{"compound": "Ag3(SeO4)F", "space_group": "P-43m", "method": "r²SCAN", "average on-site IFC (Ag) [N/m]": 42, "average on-site IFC (Se) [N/m]": 860, "average on-site IFC (O) [N/m]": 229, "average on-site IFC (F) [N/m]": 39}
{"compound": "Al2O3", "space_group": "C2/m", "method": "r²SCAN", "average on-site IFC (Al) [N/m]": 394, "average on-site IFC (O) [N/m]": 308}
{"compound": "RbPb2Br5", "space_group": "I4/mcm", "method": "r2SCAN+rVV10", "average on-site IFC (Rb) [N/m]": 24, "average on-site IFC (Pb) [N/m]": 53, "average on-site IFC (Br) [N/m]": 43}
{"compound": "fischesserite (Ag3AuSe2)", "method": "r²SCAN", "average on-site IFC (Ag) [N/m]": 38, "average on-site IFC (Au) [N/m]": 99, "average on-site IFC (Se) [N/m]": 93}
{"compound": "Cs2Sn(IO3)6", "space_group": "R-3", "method": "r²SCAN", "average on-site IFC (Cs) [N/m]": 45, "average on-site IFC (Sn) [N/m]": 403, "average on-site IFC (I) [N/m]": 598, "average on-site IFC (O) [N/m]": 216}
{"compound": "BiCu2O2(AsO4)", "space_group": "Pnma", "method": "r²SCAN", "average on-site IFC (Bi) [N/m]": 186, "average on-site IFC (Cu) [N/m]": 220, "average on-site IFC (As) [N/m]": 729, "average on-site IFC (O) [N/m]": 228}
{"compound": "Mg3Ti2Al18", "space_group": "Fd-3m", "method": "r²SCAN", "average on-site IFC (Mg) [N/m]": 44, "average on-site IFC (Ti) [N/m]": 273, "average on-site IFC (Al) [N/m]": 100}
{"compound": "MgIn4SnS8", "space_group": "R3m", "method": "r²SCAN", "average on-site IFC (Mg) [N/m]": 84, "average on-site IFC (In) [N/m]": 110, "average on-site IFC (Sn) [N/m]": 97, "average on-site IFC (S) [N/m]": 100}
{"compound": "SnSe", "space_group": "P2_1/m", "method": "r2SCAN+rVV10", "average on-site IFC (Sn) [N/m]": 63, "average on-site IFC (Se) [N/m]": 73}
{"compound": "Li4SrCaSi2O8", "space_group": "Pbcm", "method": "r²SCAN", "average on-site IFC (Li) [N/m]": 90, "average on-site IFC (Sr) [N/m]": 116, "average on-site IFC (Ca) [N/m]": 142, "average on-site IFC (Si) [N/m]": 730, "average on-site IFC (O) [N/m]": 268}
{"compound": "Rb2SnAs2", "space_group": "Ibam", "method": "r2SCAN+rVV10", "average on-site IFC (Rb) [N/m]": 24, "average on-site IFC (Sn) [N/m]": 166, "average on-site IFC (As) [N/m]": 92}
{"compound": "Zr3GeO8", "space_group": "I-42m", "method": "r²SCAN", "average on-site IFC (Zr) [N/m]": 346, "average on-site IFC (Ge) [N/m]": 516, "average on-site IFC (O) [N/m]": 241}
{"compound": "PbFCl-type BaHCl", "method": "r²SCAN", "average on-site IFC (Ba) [N/m]": 80, "average on-site IFC (H) [N/m]": 38, "average on-site IFC (Cl) [N/m]": 40}
{"compound": "SrYAgSe2S", "space_group": "Cmcm", "method": "r²SCAN", "average on-site IFC (Ag) [N/m]": 71, "average on-site IFC (Sr) [N/m]": 50, "average on-site IFC (Y) [N/m]": 105, "average on-site IFC (Se) [N/m]": 88, "average on-site IFC (S) [N/m]": 104}
{"compound": "ScGaTeO6", "space_group": "P-31c", "method": "r²SCAN", "average on-site IFC (Sc) [N/m]": 193, "average on-site IFC (Ga) [N/m]": 295, "average on-site IFC (Te) [N/m]": 772, "average on-site IFC (O) [N/m]": 242}
{"compound": "Pu(SeO3)2", "space_group": "P2_1/c", "method": "r²SCAN", "average on-site IFC (Pu) [N/m]": 280, "average on-site IFC (Se) [N/m]": 514, "average on-site IFC (O) [N/m]": 214}
{"compound": "wurtzite-derived Mg2SbN3", "space_group": "Cmc2_1", "method": "r²SCAN", "average on-site IFC (Mg) [N/m]": 169, "average on-site IFC (Sb) [N/m]": 493, "average on-site IFC (N) [N/m]": 251}
{"compound": "Tl2SnF6", "space_group": "P-3m1", "method": "r²SCAN", "average on-site IFC (Tl) [N/m]": 27, "average on-site IFC (Sn) [N/m]": 553, "average on-site IFC (F) [N/m]": 110}
{"compound": "CaLa2RhO6", "space_group": "P2_1/c", "method": "r²SCAN", "average on-site IFC (Ca) [N/m]": 187, "average on-site IFC (La) [N/m]": 152, "average on-site IFC (Rh) [N/m]": 524, "average on-site IFC (O) [N/m]": 153}
{"compound": "vacancy-ordered double perovskite Cs2SnCl6", "method": "r2SCAN+rVV10", "average on-site IFC (Cs) [N/m]": 28, "average on-site IFC (Sn) [N/m]": 254, "average on-site IFC (Cl) [N/m]": 72}
{"compound": "Sr2NF", "space_group": "R-3m", "method": "r²SCAN", "average on-site IFC (Sr) [N/m]": 110, "average on-site IFC (N) [N/m]": 105, "average on-site IFC (F) [N/m]": 32}
{"compound": "PbTiO3", "space_group": "P2_1/m", "method": "r²SCAN", "average on-site IFC (Pb) [N/m]": 113, "average on-site IFC (Ti) [N/m]": 459, "average on-site IFC (O) [N/m]": 188}
{"compound": "Sr2Mn(BO3)2", "space_group": "C2/m", "method": "r2SCAN+U", "average on-site IFC (Sr) [N/m]": 114, "average on-site IFC (Mn) [N/m]": 144, "average on-site IFC (B) [N/m]": 608, "average on-site IFC (O) [N/m]": 290}
{"compound": "In3(PO4)2", "space_group": "I-43d", "method": "r²SCAN", "average on-site IFC (In) [N/m]": 187, "average on-site IFC (P) [N/m]": 977, "average on-site IFC (O) [N/m]": 325}